First-principles data

Formula	Symmetry	Method	Remark	Result
NH4BePO4	Pna21	r²SCAN	signs depend on the cell's orientation	electrooptic constant r13 -0.92 pm/V; electrooptic constant r33 0.74 pm/V; electrooptic constant r42 0.20 pm/V; electrooptic constant r23 0.15 pm/V; electrooptic constant r51 -0.14 pm/V
Y2MgAl	P4/mmm	optB88-vdW	-	V/N 25.2 Å³/atom